{"formula": "rhombohedral Sr₂PtPd₃", "sg": "#166", "xc": "HSE06", "cell volume (hexagonal axes, 18 atoms) [Å³]": 364.9}
{"formula": "tetragonal NbPt₃", "sg": "#139", "xc": "PET-MAD-S 1.6 (machine-learned potential)", "unit cell volume [Å³]": 125.1, "number of formula units Z": 2, "volume per atom [Å³]": 15.64}
{"formula": "orthorhombic FeCoPd₂", "sg": "#47", "xc": "PBEsol", "cell volume V (Z = 1) [Å³]": 51.79}
{"formula": "orthorhombic CsCu₂I₃", "sg": "#63", "xc": "BEEF-vdW", "volume of the conventional unit cell [Å³]": 955.0, "number of formula units Z": 4}
{"formula": "Cs3SeO4F", "sg": "I4/mcm", "xc": "SevenNet-0 (machine-learned potential)", "conventional cell volume (36 atoms) [Å³]": 853.0}
{"formula": "tetragonal Co₄PdPt₄Ni₄", "sg": "#87", "xc": "EAM (force field)", "cell volume V [Å³]": 320.1, "number of formula units Z": 2}
{"formula": "monoclinic BiSb₃S₂Se₂Te₂", "sg": "#8", "xc": "r2SCAN+D3(BJ)", "volume of the conventional unit cell [Å³]": 571.6, "number of atoms in the cell": 20}
{"formula": "monoclinic CuAg₂TeS₃Cl", "sg": "#8", "xc": "PBE", "unit cell volume [Å³]": 382.3, "number of formula units Z": 2}